With r²SCAN, we obtain for LiTiNbPd (space group #129) (spin-orbit: if heavy) a logarithmic average phonon frequency ω_log in r2SCAN, including any spin-orbit correction of 16.2 meV, a clean-limit λL (r2SCAN, SOC-corrected where applicable) of 63 nm, a clean-limit coherence length (r2SCAN, with any SOC correction) of 167 nm, a r2SCAN pairing gap variation over the Fermi surface, with spin-orbit correction if any of 94 %, a r2SCAN λ⟨ω²⟩ with spin-orbit correction where applied of 225 meV² and a thermodynamic critical field Hc at 0 K of 24 mT.